Calculated properties

r²SCAN+U predicts that monoclinic FeCaBaF7 (space group P2/c, #13) (remark: without LO-TO splitting) has a highest zone-center phonon of 590 cm-1.

HSE06+D3 gives rhombohedral SiCl3 (space group R-3, #148) (under an applied pressure of 6 GPa) (remark: without LO-TO splitting) a highest zone-center phonon of 661 cm-1.

PET-OMAD-S (machine-learned potential) predicts that rhombohedral Cu3KS2 (space group R-3m, #166) (remark: without LO-TO splitting) has a highest zone-center phonon of 233 cm-1.

r2SCAN meta-GGA gives hexagonal TiTe (space group P6_3/mmc, #194) (remark: has imaginary modes; without LO-TO splitting) a highest zone-center phonon of 247 cm-1.

DFT-LDA gives cubic TiMgF6 (space group Fm-3m, #225) (remark: without LO-TO splitting) a highest zone-center phonon of 698 cm-1.

DFT (PBEsol) predicts that tetragonal NiRh2AlC (space group P4/mmm, #123) (remark: without LO-TO splitting) has a highest zone-center phonon of 598 cm-1.

r2SCAN meta-GGA gives tetragonal AuCs3Br2 (space group I4/mmm, #139) (using the Cs3AuI2 cell parameters) (remark: without LO-TO splitting) a highest zone-center phonon of 65 cm-1.

r2SCAN meta-GGA predicts that monoclinic PdCaO3 (space group C2/m, #12) (remark: without LO-TO splitting) has a highest zone-center phonon of 638 cm-1.

DFT (PBEsol) gives Ag3NbS2Te2 (space group C2) (remark: without LO-TO splitting) a highest zone-center phonon of 393 cm-1.

r2SCAN meta-GGA predicts that tetragonal Al2MgSe4 (space group I-42m, #121) (remark: without LO-TO splitting) has a highest zone-center phonon of 418 cm-1.

r²SCAN+U predicts that Cr(SeO3)F (space group P-1) (remark: without LO-TO splitting) has a highest zone-center phonon of 897 cm-1.

r2SCAN meta-GGA gives tetragonal GePtO4 (space group I4_1md, #109) (remark: without LO-TO splitting) a highest zone-center phonon of 841 cm-1.

optB88-vdW gives half-Heusler BiNiY ((001) biaxial strain, ε = +1%) (remark: without LO-TO splitting) a highest zone-center phonon of 177 cm-1.

r2SCAN meta-GGA gives TiOs2Sn (space group Fm-3m) (on the lattice of TiOs2Ge) (remark: without LO-TO splitting) a highest zone-center phonon of 278 cm-1.

DFT (PBEsol) gives tetragonal SnHg2GeP4 (space group I-4, #82) (remark: without LO-TO splitting) a highest zone-center phonon of 358 cm-1.

PET-OMat-S (machine-learned potential) predicts that YCo4Ga (space group F-43m) (-2% uniaxial strain along [001]) (remark: without LO-TO splitting) has a highest zone-center phonon of 300 cm-1.